DFT results

C14H18Ag2Br4N2 in P21/c; r2SCAN+rVV10; NN C–H separation 1.08 Å; NN C–N separation 1.34 Å; NN H–Br separation 2.69 Å; NN Ag–Br separation 2.71 Å
Au4Ti3Zr in P4mm; r²SCAN; NN Ti–Au separation 2.73 Å; NN Zr–Au separation 2.78 Å